formula	method	relative energy of the ZrBeSi-type phase in the random-phase approximation [meV per atom]	unsigned energy difference vs. the ZrBeSi-type structure (RPA) [meV per atom]
half-Heusler RhScTe	the RPA on a second structure type (on r²SCAN's orbitals)	333	333